First-principles data

Hf2ZnAl3 in R-3m by r2SCAN meta-GGA => bulk modulus B0 128 GPa
intermetallic Fe4NiPt3 in C2/m by r2SCAN meta-GGA => bulk modulus B0 210 GPa
Zr2N2S in P63/mmc by r2SCAN+rVV10 => bulk modulus B0 175 GPa
hexagonal GeSb4Te7 in P-3m1 by r2SCAN+D4 => bulk modulus B0 31 GPa
intermetallic Sr5In2Bi6 in Pbam by r2SCAN+rVV10 => bulk modulus B0 33 GPa
Sc4CN in C2/m by MACE-MPA-0 (machine-learned potential) => bulk modulus B0 95 GPa
Hf3O3N2 in Cmcm by r2SCAN meta-GGA => bulk modulus B0 194 GPa
intermetallic DyTi2Ga4 in I4/mmm by r2SCAN meta-GGA => bulk modulus B0 103 GPa
PbNi(SeO3)2 in Cmc21 by r2SCAN+U => bulk modulus B0 68 GPa
intermetallic MnPt8 in I4/mmm by r2SCAN meta-GGA => bulk modulus B0 251 GPa
Ta4OsSi3 (tantalum osmium silicide) in I4/mcm by r2SCAN meta-GGA => bulk modulus B0 243 GPa
TiTa2Ru5B2 (titanium tantalum ruthenium boride) in P4/mbm by r2SCAN meta-GGA => bulk modulus B0 291 GPa